DFT results

At the DFT (r2SCAN) level, PbSe3 (P-421m) shows a net moment per formula unit of 0.00 μB.
At the rev-vdW-DF2 level, C1 Li2 N2 (I4/mmm) shows a net moment per formula unit of 0.00 μB.
According to DFT (r2SCAN), Cd1 Cu2 Si1 Te4 (Pc) has a net moment per formula unit of 0.00 μB.
According to hybrid DFT (HSE06), Ca6Pt5RhF24 (P-1) has a net moment per formula unit of 0.00 μB.